{"compound": "MgCu5Al2 intermetallic", "space_group": "I41/amd", "method": "r2SCAN meta-GGA", "R(450 nm) [%]": 56, "R(550 nm) [%]": 54, "R(633 nm) [%]": 41, "R(650 nm) [%]": 40}
{"compound": "a-B0.68Al0.32OxNy (N/(N+O) = 0.38)", "method": "r2SCAN+rVV10", "remark": "a learned potential made the glass", "ρ [g/cm3]": 2.454, "Young's modulus [GPa]": 106.857, "average cation coordination number": 3.464, "mean bond length [Å]": 1.587, "formation energy [eV atom⁻¹]": -2.040}
{"compound": "Ba2PdSn6 intermetallic", "space_group": "P-3m1", "method": "r2SCAN meta-GGA", "remark": "metallic, and in good metals electrons carry most of the heat", "B/G": 1.59, "compressional wave velocity [km s⁻¹]": 3.01, "transverse speed of sound [km s⁻¹]": 1.76, "average elastic wave velocity vm [km s⁻¹]": 1.95, "Debye characteristic temperature [K]": 189, "amorphous limit of the lattice thermal conductivity [W m-1 K-1]": 0.38}
{"compound": "BaYPd4", "space_group": "F-43m", "method": "r2SCAN meta-GGA", "mean density of states in a window of roughly ±0.2 eV centred on EF [states/eV per atom]": 0.593}
{"compound": "ThCu2As2", "space_group": "Pnma", "system": "(201) surface", "method": "r2SCAN meta-GGA", "surface energy [J/m²]": 1.13}
{"compound": "CaIrGa3", "space_group": "I4mm", "method": "r2SCAN meta-GGA", "G-modulus [GPa]": 26.3, "Young's modulus [GPa]": 71.3, "Poisson's ratio (μ)": 0.35, "mass density [g/cm3]": 7.63, "bulk modulus B [GPa]": 78.1, "universal elastic anisotropy index": 0.29}
{"compound": "CuAu2InO6 (copper gold indium oxide)", "space_group": "C2/c", "method": "r2SCAN+U+rVV10", "Cu 3d orbital occupancy per atom": 9.1, "Cu 3d-band center vs. VBM (occupied states) [eV]": -4.03, "Au 5d orbital occupancy per atom": 8.7, "Au 5d-band center vs. VBM (occupied states) [eV]": -4.00, "In 5s orbital occupancy per atom": 0.6, "In 5s-band center vs. VBM (occupied states) [eV]": -4.77}
{"compound": "zirconium dioxide", "space_group": "C2/m", "method": "DFT-LDA", "remark": "doubtful: it includes the strain energy of another functional's geometry", "formation enthalpy [eV atom⁻¹]": -3.75, "measured": "ZrO2 (phase not stated): formation enthalpy = -1097.5 kJ/mol (single crystal, 298.15 K, combustion calorimetry)"}
{"compound": "CaMgAu6 intermetallic", "space_group": "P4/mmm", "method": "r2SCAN meta-GGA", "absorptive part of the interband relative permittivity at 0.5 eV": 73, "absorptive part of the interband relative permittivity at 0.75 eV": 34, "absorptive part of the interband relative permittivity at 1 eV": 25, "absorptive part of the interband relative permittivity at 1.25 eV": 19, "absorptive part of the interband relative permittivity at 1.5 eV": 12, "absorptive part of the interband relative permittivity at 2 eV": 6.8}
{"compound": "rock-salt strontium telluride", "method": "the study of doping limits (r2SCAN+rVV10, against HSE06's band edges)", "p-type Fermi-level pinning energy above the valence-band maximum [eV]": -0.54, "n-type doping limit below the CBM [eV]": -1.40, "larger of the doping-limit offsets EC − E_lim(n) and E_lim(p) − EV [eV]": -0.54}
{"compound": "SrTiO2 (strontium titanium oxide)", "space_group": "P4/nmm", "method": "r2SCAN+U", "volume per atom [Å3/atom]": 14.8}
{"compound": "a-B0.51Al0.29Si0.2O1.6", "method": "r2SCAN+rVV10", "remark": "a learned potential made the glass", "Cahill–Pohl κ_min at 300 K [W m-1 K-1]": 1.1, "high-T Cahill-Watson-Pohl minimum thermal conductivity [W m-1 K-1]": 1.2, "speed of sound (longitudinal) [km s⁻¹]": 5.46, "vT [km s⁻¹]": 3.18}
{"compound": "C26H26BrN3O3", "space_group": "P1", "method": "r2SCAN+rVV10", "hull distance [meV/atom]": 225, "energy of cohesion [eV atom⁻¹]": 4.95, "mass density [g/cm3]": 1.48}
{"compound": "In2GaAl2Sb5", "space_group": "Imm2", "method": "r2SCAN+SOC", "volume per atom [Å3/atom]": 31.5}
{"compound": "CuAlTiS4", "space_group": "Imma", "method": "r2SCAN meta-GGA", "volume per atom [Å3/atom]": 17.7}
{"compound": "ZB indium phosphide", "method": "r2SCANh, of the electrons alone, at long wavelengths", "Δn": 0.000, "index of refraction (n)": 3.013, "measured": "refractive index = 3.1 (at 4000 nm)"}